{"compound": "Co₃Zn (112̄0)", "space_group": "P6̄m2, #187", "system": "slab thickness = 7.5 Å", "method": "HSE12s", "remark": "doubtful: the cells may be in different spin or electronic states, so their differences needn't come from the stated change", "net moment [μB per atom]": 1.5}
{"compound": "yavapaiite-type BaGe(PO4)2", "space_group": "C2/m", "system": "(001) surface, ending in half a plane of Ba over O, from the bulk band edges", "method": "HSE", "surface ionization energy [eV]": 5.0}
{"compound": "Mg₃B₂N₄", "space_group": "P4₂/nnm, #134", "system": "substitutional lithium impurity at the magnesium site", "method": "derived from HSE06, and from the study of a defect (r²SCAN, against HSE06's band edges, with one trapped carrier's self-interaction removed)", "distance of the dopant's acceptor level from the nearer band edge [eV]": 1.66}
{"compound": "Ti₇SiN₈", "space_group": "Fm3̄m, #225", "system": "V as a dilute alloying solute", "method": "r²SCAN", "remark": "it replaces Si", "heat of solution at saturation [eV]": -2.13, "change of volume [Å³ per solute atom]": 1.8, "solute moment [μB]": 1.0}
{"compound": "SrPdZnGa", "space_group": "R3m, #160", "method": "HSE", "calculated band gap [eV]": 0.0}
{"compound": "InGa₃BSb₅", "space_group": "R3m, #160", "method": "GGA-PBEsol", "energy of formation [eV per atom]": 0.1}
{"compound": "CuZnIn", "space_group": "F4̄3m, #216", "system": "in the PtZnIn lattice", "method": "DFT-LDA", "density of states within about 0.2 eV of the Fermi level [states/eV per atom]": 0.342, "mean Fermi velocity [10⁵ m/s]": 12.40}
{"compound": "Ba₂ZnF₆", "space_group": "Cmce, #64", "method": "r²SCAN", "hole mass (along c) [m_e]": 3.9, "hole mass (along b) [m_e]": 3.9}
{"compound": "BiAlO3", "space_group": "Pna21", "method": "r²SCAN", "energy of formation [eV per atom]": -2.2}
{"compound": "Co(NO₃)₂·2H₂O", "space_group": "P2₁/c, #14", "method": "r²SCAN+U+rVV10", "shear modulus [GPa]": 18, "Young's modulus [GPa]": 44}
{"compound": "Ca2Ti3O8", "space_group": "C2/m", "system": "holes", "method": "HSE06 with spin–orbit coupling", "highest power factor over relaxation time (300 K) [×10¹⁰ W/(m K² s)]": 23, "highest power factor over relaxation time (600 K) [×10¹⁰ W/(m K² s)]": 34, "highest power factor over relaxation time (900 K) [×10¹⁰ W/(m K² s)]": 36}
{"compound": "Cu2Mn3TiS8", "space_group": "R-3m", "method": "r²SCAN", "bulk modulus [GPa]": 88}
{"compound": "ordered Ba₀.₂₅Sr₀.₂₅Ca₀.₅Au", "space_group": "R3̄m, #166", "method": "r²SCAN", "width of hyperbolic range [eV]": 0.00, "mean interband ε2 from 800 to 2500 nm": 27}
{"compound": "Ag2LiSb", "space_group": "P63/mmc", "method": "PET-OMat-S (machine-learned potential)", "elastic constant C44 [GPa]": 6.83, "highest zone-centre vibration of the computed cell [cm⁻¹]": 345.9, "Poisson's ratio (Hill average)": 0.353, "longitudinal speed of sound in a polycrystal [km/s]": 3.229, "transverse speed of sound in a polycrystal [km/s]": 1.537, "elastic Debye temperature [K]": 187.4}
{"compound": "Ge2VSe4", "space_group": "R-3m", "method": "r²SCAN+rVV10", "largest spin moment within a sphere [μB]": 1.77}
{"compound": "NaAc3CdO6", "space_group": "R-3c", "method": "HSE", "calculated band gap [eV]": 4.2}